Calculated properties

| compound | symmetry | theory | remark | result | experiment |
|---|---|---|---|---|---|
| cupromolybdite (Cu3Mo2O9) | - | r2SCAN+U | - | energy above hull 9 meV/atom; density 4.50 g/cm³ | - |
| Ca2Fe(BO3)2 | P-1 | r2SCAN+U | - | energy above hull 27 meV/atom; density 3.61 g/cm³ | - |
| La2CdO2S2 | P42/nmc | DFT (r2SCAN) | - | energy above hull 26 meV/atom; cohesive energy 5.61 eV/atom; density 5.56 g/cm³ | - |
| thallium bismuth neptunium sulfide (Tl2Bi2NpS6) | C2/m | r2SCAN+rVV10 | - | energy above hull 17 meV/atom; cohesive energy 3.87 eV/atom; density 6.63 g/cm³; formation energy with spin-orbit coupling -0.757 eV/atom | - |
| potassium lanthanum neptunium oxide (K2LaNpO6) | Fm-3m | DFT (r2SCAN) | - | energy above hull 26 meV/atom; cohesive energy 5.52 eV/atom; density 5.39 g/cm³; formation energy with spin-orbit coupling -2.864 eV/atom | - |
| Ag2HgSeCl2 | Cmc21 | r2SCAN+rVV10 | - | energy above hull 29 meV/atom; cohesive energy 2.59 eV/atom; density 6.56 g/cm³; formation energy with spin-orbit coupling -0.518 eV/atom | - |
| C21H12F3NO3 | P-1 | r2SCAN+rVV10 | - | energy above hull 278 meV/atom; cohesive energy 5.44 eV/atom; density 1.63 g/cm³ | - |
| NaYMnWO6 | P21 | r2SCAN+U | - | energy above hull 0.0 meV/atom; density 6.24 g/cm³ | - |
| TlSe-type KInS2 | I4/mcm | DFT (r2SCAN) | - | energy above hull 25 meV/atom; cohesive energy 3.43 eV/atom; density 3.54 g/cm³ | - |
| rubidium protactinium plutonium oxide (Rb2PaPuO6) | P4/mmm | r2SCAN+U | - | energy above hull 22 meV/atom; density 7.54 g/cm³ | - |
| zinc manganese plutonium oxide (Zn2MnPuO6) | C2/c | r2SCAN+U | - | energy above hull 176 meV/atom; density 7.03 g/cm³ | - |
| (H3O)Na3(UO2)2(SeO3)4·H2O | P-1 | r2SCAN+rVV10 | - | energy above hull 0.0 meV/atom; cohesive energy 4.52 eV/atom; density 4.53 g/cm³; formation energy with spin-orbit coupling -1.737 eV/atom | - |
| Er3Ga5O12 | Ia-3d | DFT (r2SCAN) | 4f levels left out | energy above hull 0.0 meV/atom; density 7.62 g/cm³ | density = 7.49 g/cm³ (garnet) |
| potassium magnesium neptunium sulfide (K2MgNp2S6) | C2/m | r2SCAN+rVV10 | - | energy above hull 30 meV/atom; cohesive energy 4.66 eV/atom; density 4.28 g/cm³; formation energy with spin-orbit coupling -1.728 eV/atom | - |
| SrTeCl6 | R-3 | r2SCAN+rVV10 | - | energy above hull 67 meV/atom; cohesive energy 3.07 eV/atom; density 3.10 g/cm³; formation energy with spin-orbit coupling -1.527 eV/atom | - |
| CaFe2O4-type BaHo2O4 | - | DFT (r2SCAN) | 4f levels left out | energy above hull 0.0 meV/atom; density 8.23 g/cm³ | - |